Calculated properties

We ran r2SCAN+rVV10 on Ga$_{2}$S$_{3}$ in #36 and found that its elastic tensor component C$_{11}$ is 128 GPa, its elastic tensor component C$_{12}$ is 22.2 GPa, its elastic tensor component C$_{13}$ is 36.9 GPa, its elastic tensor component C$_{22}$ is 43.3 GPa, its elastic tensor component C$_{23}$ is 8.4 GPa and its elastic tensor component C$_{33}$ is 172 GPa.